{"formula": "Hg2MgS3", "sg": "Cmc2_1", "xc": "r2SCAN + spin-orbit coupling", "remark": "The undoped crystal's own electrons and holes change the coefficient by 10 μV/K or more up to 10¹⁸ per cm³ at 900 K, and the second set's often at heavier doping and lower temperature too. Those values hang on the gap, and on giving electrons and holes the same relaxation time. r2SCAN usually makes a gap too narrow. HSE06 gives these bands a gap of 1.74 eV", "undoped Seebeck coefficient (a, 600 K) [μV/K]": -742, "undoped Seebeck coefficient (a, 900 K) [μV/K]": -498, "undoped Seebeck coefficient (b, 600 K) [μV/K]": -732, "undoped Seebeck coefficient (b, 900 K) [μV/K]": -481, "undoped Seebeck coefficient (c, 600 K) [μV/K]": -798, "undoped Seebeck coefficient (c, 900 K) [μV/K]": -505}
{"formula": "Sn2Ru3Nb2", "sg": "R3m", "xc": "HSE06 + spin-orbit coupling", "undoped Seebeck coefficient (600 K) [μV/K]": -253, "undoped Seebeck coefficient (900 K) [μV/K]": -155}
{"formula": "Cu2ZnSiTeS3", "sg": "Cm", "xc": "r2SCAN + spin-orbit coupling", "remark": "The undoped crystal's own electrons and holes change the coefficient by 10 μV/K or more up to 10¹⁸ per cm³ at 900 K, and the second set's often at heavier doping and lower temperature too. Those values hang on the gap, and on giving electrons and holes the same relaxation time. r2SCAN usually makes a gap too narrow. HSE06 gives these bands a gap of 1.84 eV", "undoped Seebeck coefficient (600 K) [μV/K]": -525, "undoped Seebeck coefficient (900 K) [μV/K]": -366}
{"formula": "zirconium triselenide (ZrSe3)", "sg": "P2_1/m", "xc": "HSE06 + spin-orbit coupling", "undoped Seebeck coefficient (best conducting, 600 K) [μV/K]": -898, "undoped Seebeck coefficient (best conducting, 900 K) [μV/K]": -666, "undoped Seebeck coefficient (second, 600 K) [μV/K]": 878, "undoped Seebeck coefficient (second, 900 K) [μV/K]": 615, "undoped Seebeck coefficient (third, 600 K) [μV/K]": -9, "undoped Seebeck coefficient (third, 900 K) [μV/K]": 69}
{"formula": "pyrite-type ruthenium ditelluride", "xc": "r2SCAN + spin-orbit coupling", "remark": "The undoped crystal's own electrons and holes change the coefficient by 10 μV/K or more up to 10¹⁸ per cm³ at 300 K, up to 10²⁰ at 600 K and up to 10²¹ at 900 K, and the second set's often at heavier doping and lower temperature too. Those values, of which some even have their sign reversed, hang on the gap, and on giving electrons and holes the same relaxation time. r2SCAN usually makes a gap too narrow. HSE06 gives these bands a gap of 0.72 eV", "undoped Seebeck coefficient (300 K) [μV/K]": -297, "undoped Seebeck coefficient (600 K) [μV/K]": -157, "undoped Seebeck coefficient (900 K) [μV/K]": -119}
{"formula": "ScYO2Te", "sg": "P2_1/m", "xc": "r2SCAN + spin-orbit coupling", "undoped Seebeck coefficient (best conducting, 900 K) [μV/K]": 646, "undoped Seebeck coefficient (second, 900 K) [μV/K]": -484, "undoped Seebeck coefficient (third, 900 K) [μV/K]": -646}
{"formula": "HfZnBa2S5", "sg": "Cmc2_1", "xc": "r2SCAN + spin-orbit coupling", "remark": "The undoped crystal's own electrons and holes change the coefficient by 10 μV/K or more up to 10¹⁸ per cm³ at 900 K, and the second set's often at heavier doping and lower temperature too. Those values hang on the gap, and on giving electrons and holes the same relaxation time. r2SCAN usually makes a gap too narrow. HSE06 gives these bands a gap of 1.90 eV", "undoped Seebeck coefficient (900 K) [μV/K]": -543}
{"formula": "GeSbTe3", "sg": "R-3", "xc": "HSE06 + spin-orbit coupling", "undoped Seebeck coefficient (a, 300 K) [μV/K]": -470, "undoped Seebeck coefficient (a, 600 K) [μV/K]": -217, "undoped Seebeck coefficient (a, 900 K) [μV/K]": -147, "undoped Seebeck coefficient (c, 600 K) [μV/K]": 102, "undoped Seebeck coefficient (c, 900 K) [μV/K]": 101}
{"formula": "TeSe2", "sg": "P2_1", "xc": "HSE06 + spin-orbit coupling", "undoped Seebeck coefficient (600 K) [μV/K]": 255, "undoped Seebeck coefficient (900 K) [μV/K]": 194}
{"formula": "PtGeSe3", "sg": "C2/m", "xc": "HSE06 + spin-orbit coupling", "undoped Seebeck coefficient (900 K) [μV/K]": -341}
{"formula": "bismuth selenide (Bi2Se3)", "sg": "P2_1/m", "xc": "r2SCAN + spin-orbit coupling", "remark": "The undoped crystal's own electrons and holes change the coefficient by 10 μV/K or more up to 10¹⁹ per cm³ at 600 K and up to 10²⁰ at 900 K, and the second set's often at heavier doping and lower temperature too. Those values, of which some even have their sign reversed, hang on the gap, and on giving electrons and holes the same relaxation time. r2SCAN usually makes a gap too narrow. HSE06 gives these bands a gap of 0.62 eV", "undoped Seebeck coefficient (best conducting, 300 K) [μV/K]": -466, "undoped Seebeck coefficient (best conducting, 600 K) [μV/K]": -283, "undoped Seebeck coefficient (best conducting, 900 K) [μV/K]": -207, "undoped Seebeck coefficient (second, 300 K) [μV/K]": -415, "undoped Seebeck coefficient (second, 600 K) [μV/K]": -104}
{"formula": "half-Heusler BiPdSc", "xc": "HSE06 + spin-orbit coupling", "undoped Seebeck coefficient (300 K) [μV/K]": 99, "undoped Seebeck coefficient (600 K) [μV/K]": 25, "undoped Seebeck coefficient (900 K) [μV/K]": 4}
{"formula": "CdBa2As2", "sg": "Cmc2_1", "xc": "r2SCAN + spin-orbit coupling", "remark": "The undoped crystal's own electrons and holes change the coefficient by 10 μV/K or more up to 10¹⁸ per cm³ at 900 K, and the second set's often at heavier doping and lower temperature too. Those values hang on the gap, and on giving electrons and holes the same relaxation time. r2SCAN usually makes a gap too narrow. HSE06 gives these bands a gap of 1.03 eV", "undoped Seebeck coefficient (a, 900 K) [μV/K]": -61, "undoped Seebeck coefficient (b, 600 K) [μV/K]": -474, "undoped Seebeck coefficient (b, 900 K) [μV/K]": -317, "undoped Seebeck coefficient (c, 600 K) [μV/K]": -544, "undoped Seebeck coefficient (c, 900 K) [μV/K]": -378}
{"formula": "As2TeSe2", "sg": "C2/m", "xc": "HSE06 + spin-orbit coupling", "undoped Seebeck coefficient (600 K) [μV/K]": -487, "undoped Seebeck coefficient (900 K) [μV/K]": -365}
{"formula": "dibarium silicide (Ba2Si)", "sg": "Pnma", "xc": "r2SCAN + spin-orbit coupling", "remark": "The undoped crystal's own electrons and holes change the coefficient by 10 μV/K or more up to 10¹⁸ per cm³ at 300 K, up to 10¹⁹ at 600 K and up to 10²⁰ at 900 K, and the second set's often at heavier doping and lower temperature too. Those values, of which some even have their sign reversed, hang on the gap, and on giving electrons and holes the same relaxation time. r2SCAN usually makes a gap too narrow. HSE06 gives these bands a gap of 0.32 eV", "undoped Seebeck coefficient (c, 300 K) [μV/K]": -80, "undoped Seebeck coefficient (c, 600 K) [μV/K]": -59}
{"formula": "La5GaTe8", "sg": "I-4", "xc": "HSE06 + spin-orbit coupling", "undoped Seebeck coefficient (900 K) [μV/K]": -112}
{"formula": "Ag3SbS4", "sg": "Pmn2_1", "xc": "r2SCAN + spin-orbit coupling", "remark": "The undoped crystal's own electrons and holes change the coefficient by 10 μV/K or more up to 10¹⁸ per cm³ at 600 K and up to 10¹⁹ at 900 K, and the second set's often at heavier doping and lower temperature too. Those values, of which some even have their sign reversed, hang on the gap, and on giving electrons and holes the same relaxation time. r2SCAN usually makes a gap too narrow. HSE06 gives these bands a gap of 1.20 eV", "undoped Seebeck coefficient (c, 300 K) [μV/K]": -756, "undoped Seebeck coefficient (c, 600 K) [μV/K]": -361, "undoped Seebeck coefficient (c, 900 K) [μV/K]": -232}
{"formula": "Sb2SeS2", "sg": "C2/m", "xc": "HSE06 + spin-orbit coupling", "undoped Seebeck coefficient (900 K) [μV/K]": -243}
{"formula": "HgMgS2", "sg": "Cm", "xc": "r2SCAN + spin-orbit coupling", "undoped Seebeck coefficient (900 K) [μV/K]": -592}
{"formula": "SrBa3Si2", "sg": "Pmc2_1", "xc": "r2SCAN + spin-orbit coupling", "remark": "The undoped crystal's own electrons and holes change the coefficient by 10 μV/K or more up to 10¹⁹ per cm³ at 600 K and up to 10²⁰ at 900 K, and the second set's often at heavier doping and lower temperature too. Those values, of which some even have their sign reversed, hang on the gap, and on giving electrons and holes the same relaxation time. r2SCAN usually makes a gap too narrow. HSE06 gives these bands a gap of 0.60 eV", "undoped Seebeck coefficient (a, 300 K) [μV/K]": 103, "undoped Seebeck coefficient (a, 600 K) [μV/K]": 11, "undoped Seebeck coefficient (a, 900 K) [μV/K]": -20, "undoped Seebeck coefficient (b, 600 K) [μV/K]": -145}
{"formula": "TiSe5", "sg": "Cmcm", "xc": "r2SCAN + spin-orbit coupling", "remark": "The undoped crystal's own electrons and holes change the coefficient by 10 μV/K or more up to 10¹⁹ per cm³ at 300 K, up to 10¹⁹ at 600 K and up to 10²⁰ at 900 K, and the second set's often at heavier doping and lower temperature too. Those values, of which some even have their sign reversed, hang on the gap, and on giving electrons and holes the same relaxation time. r2SCAN usually makes a gap too narrow", "undoped Seebeck coefficient (a, 300 K) [μV/K]": -99, "undoped Seebeck coefficient (a, 600 K) [μV/K]": -53, "undoped Seebeck coefficient (a, 900 K) [μV/K]": -22, "undoped Seebeck coefficient (b, 600 K) [μV/K]": -102, "undoped Seebeck coefficient (b, 900 K) [μV/K]": -177}
{"formula": "Ag5LaBa2Se6", "sg": "C2/m", "xc": "HSE06 + spin-orbit coupling", "undoped Seebeck coefficient (900 K) [μV/K]": -414}
{"formula": "Li2NiO3", "sg": "C2/m", "xc": "r2SCAN+U + spin-orbit coupling", "undoped Seebeck coefficient (900 K) [μV/K]": -375}
{"formula": "TiGeO4", "sg": "Cmmm", "xc": "r2SCAN + spin-orbit coupling", "undoped Seebeck coefficient (900 K) [μV/K]": -369}
{"formula": "Sr3SiO", "sg": "Imma", "xc": "HSE06 + spin-orbit coupling", "undoped Seebeck coefficient (a, 300 K) [μV/K]": -20, "undoped Seebeck coefficient (a, 600 K) [μV/K]": -39, "undoped Seebeck coefficient (a, 900 K) [μV/K]": -23, "undoped Seebeck coefficient (b, 300 K) [μV/K]": -212, "undoped Seebeck coefficient (b, 600 K) [μV/K]": 43, "undoped Seebeck coefficient (b, 900 K) [μV/K]": 58}
{"formula": "WMoSeS3", "sg": "P3m1", "xc": "HSE06 + spin-orbit coupling", "undoped Seebeck coefficient (a, 600 K) [μV/K]": -224, "undoped Seebeck coefficient (a, 900 K) [μV/K]": -151}
{"formula": "MgCdSn2P4", "sg": "I-4", "xc": "r2SCAN + spin-orbit coupling", "undoped Seebeck coefficient (a, 900 K) [μV/K]": -433, "undoped Seebeck coefficient (c, 900 K) [μV/K]": -355}
{"formula": "La2N2S", "sg": "C2/c", "xc": "HSE06 + spin-orbit coupling", "undoped Seebeck coefficient (best conducting, 600 K) [μV/K]": 551, "undoped Seebeck coefficient (best conducting, 900 K) [μV/K]": 432, "undoped Seebeck coefficient (second, 600 K) [μV/K]": -676, "undoped Seebeck coefficient (second, 900 K) [μV/K]": -528, "undoped Seebeck coefficient (third, 600 K) [μV/K]": -971, "undoped Seebeck coefficient (third, 900 K) [μV/K]": -677}
{"formula": "In2BaTe4", "sg": "Cccm", "xc": "HSE06 + spin-orbit coupling", "undoped Seebeck coefficient (900 K) [μV/K]": -417}
{"formula": "Ag2Sc2ZrS6", "sg": "P-31m", "xc": "HSE06 + spin-orbit coupling", "undoped Seebeck coefficient (a, 900 K) [μV/K]": -71, "undoped Seebeck coefficient (c, 900 K) [μV/K]": 586}
{"formula": "GaSr3P3", "sg": "Cmce", "xc": "r2SCAN + spin-orbit coupling", "remark": "The undoped crystal's own electrons and holes change the coefficient by 10 μV/K or more up to 10¹⁸ per cm³ at 900 K, and the second set's often at heavier doping and lower temperature too. Those values hang on the gap, and on giving electrons and holes the same relaxation time. r2SCAN usually makes a gap too narrow. HSE06 gives these bands a gap of 1.37 eV", "undoped Seebeck coefficient (a, 600 K) [μV/K]": -421, "undoped Seebeck coefficient (a, 900 K) [μV/K]": -308, "undoped Seebeck coefficient (b, 600 K) [μV/K]": -319, "undoped Seebeck coefficient (b, 900 K) [μV/K]": -239, "undoped Seebeck coefficient (c, 600 K) [μV/K]": -153, "undoped Seebeck coefficient (c, 900 K) [μV/K]": -246}
{"formula": "Ag2ZnSiTe4", "sg": "I-42m", "xc": "HSE06 + spin-orbit coupling", "undoped Seebeck coefficient (600 K) [μV/K]": -350, "undoped Seebeck coefficient (900 K) [μV/K]": -232}